## monoclinic NbTe2 (C2/m)
r2SCAN+rVV10 results
magnetic moment: 0.00 μB per formula unit

## NpNa3Sb2Se6 (C2/m)
r2SCAN+rVV10 results
magnetic moment: 0.00 μB per formula unit

## NdB (Cmcm)
DFT-r2SCAN results
remark: 4f moments left out
magnetic moment: 0.00 μB per formula unit

## Na8As2Te (Immm)
DFT-r2SCAN results
magnetic moment: 0.00 μB per formula unit

## MoRb4S4 (P-43m)
MS2 results
remark: another spin order may be lower
magnetic moment: 2.00 μB per formula unit

## TiAlSi (Fdd2)
DFT-r2SCAN results
magnetic moment: 0.00 μB per formula unit

## Be3B13N15 (R3m)
DFT-r2SCAN results
magnetic moment: 0.00 μB per formula unit

## Pt2Pd8Cr (C2/m)
DFT-r2SCAN results
magnetic moment: 1.60 μB per formula unit

## PuHg2CsBr8 (P-1)
r2SCAN+rVV10 results
magnetic moment: 5.00 μB per formula unit

## AlFeBi2O6 (C2/m)
DFT-PBEsol results
remark: doubtful; other calculations of this phase find no net moment
magnetic moment: 2.49 μB per formula unit

## VTaO4 (P2/c)
r2SCAN+rVV10 results
magnetic moment: 0.00 μB per formula unit

## Bi3GaTe6 (P21/m)
r2SCAN+rVV10 results
magnetic moment: 0.00 μB per formula unit